Simulation summary

We ran DFT-LDA on HgZn₂SeTe₂ (No. 119) and found that its cell volume is 322.6 Å³, its number of formula units Z is 2 and its volume per atom is 26.88 Å³.

We ran r2SCAN+rVV10 on potassium tetrabromoplatinate(II) (No. 123) and found that its cell volume (7 atoms) is 227.2 Å³.

When SrO₃ (No. 41) is calculated with DFT (PBEsol), the volume of the unit cell is 224.6 Å³, the number of atoms in the cell is 16 and the volume per atom is 14.04 Å³.

We ran r2SCAN meta-GGA on Cr₂SiO₅ (No. 141) and found that its conventional cell volume (32 atoms) is 345.0 Å³ and its volume per atom is 10.78 Å³.

We ran vdW-DF-C09 on Ba₂ZrSnO₆ (No. 123) and found that its unit cell volume (10 atoms) is 145.7 Å³.

When SrFe₂ZrO₆ (No. 44) is calculated with DFT (PBEsol), the conventional cell volume (20 atoms) is 215.0 Å³.

When Cs2ZnBrCl3 (Pnma) is calculated with HSEsol, the unit cell volume (28 atoms) is 948.1 Å³ and the volume per atom is 33.86 Å³.

We ran DFT (PBEsol) on La2GaNiO6 (R-3) and found that its volume of the unit cell (hexagonal axes, Z = 3) is 341.0 Å³.

We ran r2SCAN meta-GGA on CaNbO₃ (No. 74) and found that its volume of the unit cell (Z = 4) is 246.8 Å³ and its volume per atom is 12.34 Å³.

We ran r2SCAN+rVV10 on Na4Ce3PaTe8 (R-3m) and found that its conventional cell volume (hexagonal axes, 48 atoms) is 1597 Å³.

When germanium disulfide (No. 164) is calculated with r2SCAN meta-GGA, the cell volume is 62.88 Å³, the number of atoms in the cell is 3 and the volume per atom is 20.96 Å³.

We ran r2SCAN meta-GGA on LuPdGa (No. 62) and found that its unit cell volume (Z = 4) is 224.3 Å³.

We ran r2SCAN+U on FeAl₂O₃(AsO₄) (No. 8) and found that its unit-cell volume is 244.9 Å³ and its number of formula units Z is 2.

We ran SevenNet-0 (machine-learned potential) on In₃Al₃Sb₂PAs₃ (No. 157) and found that its cell volume V (Z = 1) is 336.4 Å³ and its volume per atom is 28.03 Å³.

We ran r2SCAN+U on PbAcCu₂F₈ (No. 82) and found that its cell volume (24 atoms) is 375.4 Å³ and its volume per atom is 15.64 Å³.

We ran rev-vdW-DF2 on ordered In₀.₅Ga₀.₅Te (No. 130) and found that its cell volume V (16 atoms) is 480.0 Å³ and its volume per atom is 30.00 Å³.